First-principles data

[HSE06] tetragonal Al1 Mn1 Si1 (space group I4mm, No. 107): computed smallest valence-to-conduction band separation at the same k-point = 2.32 eV
[r2SCAN+U+rVV10] chalcanthite (CuSO₄·5H₂O): computed smallest valence-to-conduction band separation at the same k-point = 2.72 eV
[HSE06] KTl2ReF8 (space group P2/m): computed smallest valence-to-conduction band separation at the same k-point = 1.64 eV
[HSE06] rhombohedral Bi1 Li2 Mg1 Pb1 Sc1 (space group R3m, No. 160): computed smallest valence-to-conduction band separation at the same k-point = 1.36 eV, computed band gap including spin-orbit coupling = 0.92 eV, density ρ = 5.35 g/cm³, energy above the convex hull of competing phases = 92 meV atom⁻¹
[HSE06] Se9S (space group P3121): computed smallest valence-to-conduction band separation at the same k-point = 1.87 eV
[HSE06] monoclinic Bi1 Ca1 O3 (space group P2₁/c, No. 14): computed smallest valence-to-conduction band separation at the same k-point = 2.25 eV
[HSE06+D3] N3Cl (space group Pbcm): computed smallest valence-to-conduction band separation at the same k-point = 3.84 eV, density ρ = 1.57 g/cm³, energy above the convex hull of competing phases = 853 meV atom⁻¹
[HSE06] monoclinic CH₈N₃O₄PS (space group C2/c, No. 15): computed smallest valence-to-conduction band separation at the same k-point = 4.90 eV, computed band gap including spin-orbit coupling = 4.90 eV
[HSE06] FeCr(PO4)2 (space group P21/m): computed smallest valence-to-conduction band separation at the same k-point = 3.44 eV
[HSE06] trigonal F6 Ir1 Rb1 Tl1 (space group P3̄1c, No. 163): computed smallest valence-to-conduction band separation at the same k-point = 2.14 eV
[r²SCAN] Ag6AuF12 (space group P-1): computed smallest valence-to-conduction band separation at the same k-point = 0.08 eV, computed band gap including spin-orbit coupling = 0.06 eV
[HSE06] rhombohedral Ag3 Sc3 Te8 Ti1 (space group R3̄m, No. 166): computed smallest valence-to-conduction band separation at the same k-point = 0.56 eV, computed band gap including spin-orbit coupling = 0.00 eV